Computed values

## rhombohedral Cr1 Cu1 Se2 (space group R3m)
r2SCAN results
Cu 3d PDOS per atom integrated over occupied states: 9.8
occupied Cu 3d band centre relative to the VBM: -2.33 eV
Cr 3d PDOS per atom integrated over occupied states: 4.8
occupied Cr 3d band centre relative to the VBM: -2.72 eV
Se 4p PDOS per atom integrated over occupied states: 4.7
occupied Se 4p band centre relative to the VBM: -3.87 eV

## B2NP (space group I-42d)
PET-OMAD-S (machine-learned potential) results
remark: without LO-TO splitting
highest phonon wavenumber at q = 0 (without LO–TO splitting): 925 1/cm